First-principles data

1. VAg3SSe3 in R3m, No. 160: PET-OMat-S+D3(BJ) (machine-learned potential) volume of the unit cell (hexagonal axes) 643.3 Å³, number of formula units Z 3
2. Mg8Cd16Zn7MoSe32 in C2: r²SCAN+rVV10 volume of the unit cell 3368 Å³, number of formula units Z 2, volume per atom 26.31 Å³
3. trirutile lithium hexafluorotitanate: r²SCAN+rVV10 volume of the unit cell 186.3 Å³, number of formula units Z 2
4. Ba2BiCl in R-3m: GGA-PBEsol volume of the unit cell (hexagonal axes) 464.3 Å³, number of formula units Z 3, volume per atom 38.70 Å³
5. Zn4PbS2Te3 in Cm, No. 8: r²SCAN volume of the unit cell 544.7 Å³, number of formula units Z 2, volume per atom 27.24 Å³
6. InBiSe3 in R3m, No. 160: rVV10 volume of the unit cell (hexagonal axes, Z = 3) 423.0 Å³
7. TiCa3O5 in P4/mmm, No. 123: r²SCAN volume of the unit cell 117.6 Å³, number of formula units Z 1
8. Co6MoW in P-6m2, No. 187: PET-OMat-S (machine-learned potential) volume of the unit cell 91.82 Å³, number of formula units Z 1, volume per atom 11.48 Å³
9. Ga8Ni9Dy2 in R-3m, No. 166: r²SCAN volume of the unit cell (hexagonal axes) 780.3 Å³, number of atoms in the cell 57
10. Al6Cu4AuPd in I4/mmm, No. 139: GGA-PBEsol volume of the unit cell (Z = 2) 326.8 Å³, volume per atom 13.62 Å³
11. PdCu3O4 in P2/m, No. 10: r²SCAN volume of the unit cell (8 atoms) 89.44 Å³
12. CuFeNb3 in Fmmm, No. 69: GGA-PBEsol volume of the unit cell (40 atoms) 620.0 Å³